First-principles data

orthorhombic NiIn4 in #68 by PBEsol => volume of the conventional unit cell (20 atoms) 441.0 Å³, volume per atom 22.05 Å³